La2NiIrO6 (P21/c) was studied in r2SCAN+U, where its magnetic moment per atom equals 0.1 μB per atom.
trigonal Sc2HfN3 (P-3m1, no. 164) was studied in r2SCAN+rVV10, where its magnetic moment per atom equals 0.0 μB per atom.
rhombohedral LiMoO2 (R-3m, no. 166) was studied in r2SCAN+U, where its magnetic moment per atom equals 0.0 μB per atom.
Within DFT (r2SCAN), monoclinic Ti5Si2O (C2/m, no. 12) (remark: the magnetic order is undecided) is found to have a magnetic moment per atom of 0.1 μB per atom.
Within DFT (r2SCAN), GdCoC (P42/mmc) is found to have a magnetic moment per atom of 0.0 μB per atom.
Co4Ni4N (I4/mmm) was studied in MS1, where its magnetic moment per atom equals 1.0 μB per atom.
filled skutterudite LaFe4Sb12 was studied in BLYP, where its magnetic moment per atom equals 0.1 μB per atom.
Within DFT (r2SCAN), orthorhombic TiCrMn (Imma, no. 74) is found to have a magnetic moment per atom of 0.3 μB per atom.
SrMn2Sb2 (P-3m1) (-2% biaxial strain in the (0001) plane) was studied in r2SCAN+SOC (remark: not the ground state), where its magnetic moment per atom equals 1.7 μB per atom.
tetragonal BaFe2P2 (I4/mmm, no. 139) was studied in DFT (r2SCAN), where its magnetic moment per atom equals 0.0 μB per atom.
Within r2SCAN+rVV10, trigonal K4NiPtC4 (P-3m1, no. 164) is found to have a magnetic moment per atom of 0.0 μB per atom.
Within DFT (r2SCAN), orthorhombic Au2RuO5 (Imma, no. 74) is found to have a magnetic moment per atom of 0.0 μB per atom.
rhombohedral KPbCo2Br8 (R-3, no. 148) was studied in r2SCAN+U+rVV10, where its magnetic moment per atom equals 0.0 μB per atom.
SrNb4O6 (P4/mmm) was studied in DFT (r2SCAN), where its magnetic moment per atom equals 0.0 μB per atom.
Within r2SCAN+rVV10, monoclinic Rb2Y2PaTe6 (C2/m, no. 12) is found to have a magnetic moment per atom of 0.1 μB per atom.
Sr3CrTi2O9 (C2/m) was studied in r2SCAN+U, where its magnetic moment per atom equals 0.0 μB per atom.
TiMo3B8 (P6/mmm) was studied in DFT (r2SCAN), where its magnetic moment per atom equals 0.0 μB per atom.
Within DFT (r2SCAN), rhombohedral Sr3YIr8 (R3m, no. 160) (remark: the magnetic order is undecided) is found to have a magnetic moment per atom of 0.1 μB per atom.
rock salt lead sulphide was studied in hybrid DFT (HSE06), where its magnetic moment per atom equals 0.0 μB per atom.
tetragonal Ru2Co11NiZn2 (I4/mmm, no. 139) ((001) biaxial strain, ε = +2%) was studied in DFT (r2SCAN), where its magnetic moment per atom equals 1.5 μB per atom.
Within DFT (r2SCAN), rhombohedral CaLa2CoO6 (R-3, no. 148) is found to have a magnetic moment per atom of 0.1 μB per atom.
tetragonal Ba3YIn2O4 (P4/nmm, no. 129) was studied in DFT (r2SCAN), where its magnetic moment per atom equals 0.0 μB per atom.
C14H28Cu2O20 (P-1) was studied in r2SCAN+rVV10, where its magnetic moment per atom equals 0.0 μB per atom.
rhombohedral UCo5 (R-3m, no. 166) was studied in DFT (r2SCAN), where its magnetic moment per atom equals 0.8 μB per atom.
orthorhombic Y5Al2Se2 (Cmce, no. 64) was studied in DFT (r2SCAN), where its magnetic moment per atom equals 0.3 μB per atom.
Within r2SCAN+U, triclinic CoTi(PO4)2 (P-1, no. 2) is found to have a magnetic moment per atom of 0.0 μB per atom.
tetragonal CoCuP (P4/nmm, no. 129) was studied in DFT (r2SCAN), where its magnetic moment per atom equals 0.1 μB per atom.
rhombohedral FrFeF6 (R-3m, no. 166) was studied in r2SCAN+SOC, where its magnetic moment per atom equals 0.4 μB per atom.
Within r2SCAN+D4, monoclinic cobalt thiophosphate (CoPS3) (C2/m, no. 12) (remark: in its own antiferromagnetic order) is found to have a magnetic moment per atom of 0.0 μB per atom.
trigonal Ba2RuO6 (P-3m1, no. 164) was studied in DFT (r2SCAN), where its magnetic moment per atom equals 0.0 μB per atom.
monoclinic cobalt sesquioxide (Co2O3) (C2/m, no. 12) was studied in DFT (r2SCAN), where its magnetic moment per atom equals 0.0 μB per atom.
Within r2SCAN+U, orthorhombic CuCoF7 (Imma, no. 74) is found to have a magnetic moment per atom of 0.0 μB per atom.